Simulation summary

According to r2SCAN, Ti3NbIn2 (Cmmm) has a bulk modulus of 117 GPa. According to r2SCAN+rVV10, Ca3BiP (Pnma) has a bulk modulus of 41 GPa. At the PBEsol level, KH2PO3Te (Cm) shows a bulk modulus of 20 GPa. According to r2SCAN, Y6AsP3Se2 (C2/m) has a bulk modulus of 87 GPa. According to PBEsol, ZrNb3Fe8 (P-4m2) has a bulk modulus of 215 GPa. At the r2SCAN+U level, Zn2NiMn3O8 (C2/m) shows a bulk modulus of 180 GPa. According to r2SCAN, LaPdGa3 (I4mm) has a bulk modulus of 90 GPa. According to r2SCAN, Na2Cu2B12O21 (C2/c) has a bulk modulus of 34 GPa. According to r2SCAN, Sc2RuHg (Fm-3m) has a bulk modulus of 121 GPa. At the r2SCAN level, LaYAgAu (F-43m) shows a bulk modulus of 73 GPa. At the r2SCAN level, ordered Sr0.5Ca0.5TiO3 (Cmcm) shows a bulk modulus of 189 GPa. According to r2SCAN, SrSc4Zn5 (P4/mmm) has a bulk modulus of 67 GPa. At the r2SCAN level, iron diboride (Pnma) shows a bulk modulus of 327 GPa. According to PET-OMat-S (machine-learned potential), Ag2AuIn4 (C2/m) has a bulk modulus of 42 GPa. According to r2SCAN, MgHfNb2N4 (P2/m) has a bulk modulus of 270 GPa. According to PET-OMAD-S (machine-learned potential), Ca2ScAgTe4 (P2/m) has a bulk modulus of 49 GPa. At the r2SCAN+rVV10 level, BaGaN (Pmma) shows a bulk modulus of 43 GPa. At the r2SCAN+rVV10 level, Li2ZnSiTe4 (I-4) shows a bulk modulus of 32 GPa. At the r2SCAN+U level, Ni2(SO4)3 (R-3) shows a bulk modulus of 41 GPa. According to r2SCAN, ZnTaO3 (P-1) has a bulk modulus of 161 GPa. At the r2SCAN+U level, SrAcFeTaO6 (P1) shows a bulk modulus of 152 GPa. According to r2SCAN+U, Na4NiTeO6 (P-1) has a bulk modulus of 85 GPa. At the r2SCAN level, YMn2Si2C (P4/mmm) shows a bulk modulus of 124 GPa. According to PET-OMat-S (machine-learned potential), Rb2MnCl4Br2 (I4/mmm) has a bulk modulus of 11 GPa.